compound  space group  system  functional  remark  result
CdI  P63/mmc  -  r2SCAN+rVV10  -  density 5.38 g/cm³; energy above competing phases 53 meV/atom; cohesive energy 1.87 eV/atom
SrMg2N2  P-3m1  neutral N monovacancy  r²SCAN  unsure  change of the net moment by a vacancy 0.00 μB